Calculated properties

Ag3InF7 (Cm)
functional: GW (G0W0 from HSE06)
absolute energy difference between the majority- and minority-spin VBMs: 0.72 eV
magnitude of the conduction-band-edge exchange splitting: 1.83 eV
quasiparticle renormalization factor Z at the VBM: 0.62
quasiparticle residue at the bottom of the conduction band: 0.63